Crystal & Space group & System & Functional & Result & lab value \\
\hline
SrCa3Ni8 & R3m & - & r2SCAN meta-GGA & main component V$_{zz}$ of the EFG tensor at Sr -0.22 ×10²¹ V/m²; Sr quadrupolar asymmetry parameter η$_{Q}$ 0.00; Sr quadrupolar coupling magnitude 1.63 MHz; highest ν$_{NQR}$(Sr) 0.272 MHz & - \\
ZrOS & P213 & - & r2SCAN meta-GGA & magnetic moment per atom 0.0 μB/atom & - \\
CaPd$_{2}$Sn$_{2}$ & P4/nmm & - & r2SCAN meta-GGA & theoretical density 7.31 g/cm³ & - \\
SrPt$_{5}$ & P6/mmm & - & SCAN & average DOS within approximately ±0.2 eV of the Fermi level 0.481 states/eV per atom & - \\
Cs3KAg2P2 & Pm & - & DD-r2SCANH & computed minimum direct band gap 2.044 eV & - \\
CaAl2SiN4 & Pmn21 & at 300 K & r2SCAN meta-GGA & 50% thermal conductivity accumulation frequency at 100 nm grain size 149 cm⁻¹; 90% thermal conductivity accumulation frequency at 100 nm grain size 382 cm⁻¹ & - \\
Sc$_{6}$NbAl$_{3}$ & P2$_{1}$/m & - & r2SCAN meta-GGA & magnetic moment per atom 0.1 μB/atom & - \\
Sr$_{2}$Zn$_{2}$Ga & C2/c & - & r2SCAN meta-GGA & volume per atom 26 Å^3/atom & - \\
ScRh2PtB & P4/mmm & on the lattice of ScRh2NiB & r2SCAN meta-GGA & average DOS within approximately ±0.2 eV of the Fermi level 0.061 states/eV per atom & - \\
Tl$_{6}$SI$_{4}$ & P4/mnc & r2SCAN+rVV10 optimized structure & G₀W₀@r2SCAN & computed minimum direct energy gap 2.61 eV & band gap = 2.04 eV (direct) \\
Zr3Ag2 & I4/mmm & - & r2SCAN meta-GGA & computed energy band gap 0.0 eV & - \\
Tb$_{5}$Tl$_{3}$ & I4/mcm & - & r2SCAN meta-GGA & formation energy from the elements -0.5 eV per atom & - \\